DFT results

Sn2S3Se (space group Imm2) by PET-OMAD-S (machine-learned potential) -> cell volume V 568.6 Å³, number of formula units Z 4, volume per atom 23.69 Å³
CsCl-type RbF by GGA-PBE -> cell volume V (Z = 1) 41.26 Å³